Calculated properties

## Al3AuCa3 (space group C2/m, no. 12)
DFT (r2SCAN) results
mean atomic volume: 25.4 Å³ per atom